Simulation summary

With r2SCAN+rVV10, we obtain for orthorhombic CsHoSiS4 (P2_12_12_1, orthorhombic) a compression modulus of 29 GPa.

Calculations on monoclinic C16H8MnN10O4 (P2_1/c, monoclinic) with r2SCAN+rVV10 yield a nearest-neighbour bond length d(O–H) of 0.97 Å, a nearest-neighbour bond length d(C–N) of 1.15 Å, a C–C nearest-neighbor distance of 1.40 Å and a nearest-neighbour bond length d(Mn–O) of 2.13 Å.

With hybrid DFT (HSE06), we obtain for tetragonal barium peroxide a theoretical band-gap energy of 3.82 eV.

With r2SCAN+U, we obtain for MnPtO4 (P21/c) a net magnetization of 0.00 μB/atom.

With DFT (r2SCAN), we obtain for a small electron polaron in clinopyroxene CaZnGe2O6 (C2/c, monoclinic) (remark: no self-trapped carrier was found) a polaron binding energy of 0.00 eV.

With r2SCAN+U, we obtain for monoclinic NiNbO4 (C2/m, monoclinic) a calculated density of 4.90 g/cm³.

Calculations on the random-alloy phase of Ta0.25Mn0.75B2 (P6/mmm, hexagonal) with DFT (r2SCAN) yield an alloy formation energy relative to the end members of 28.2 meV atom⁻¹, a regular-solution interaction parameter of 0.452 eV per shared site, a calculated density of 7.12 g/cm³ and a unit-cell volume increase over the Vegard value of 2.8 %.

With DFT (r2SCAN), we obtain for monoclinic barium orthotitanate (P2_1/c, monoclinic) a dE_g/dT due to thermal expansion at 300 K of -0.14 meV/K, a band gap shift due to zero-point lattice expansion of -17 meV and a thermal expansion contribution to the band gap renormalization at 300 K (including zero-point expansion) of -44 meV.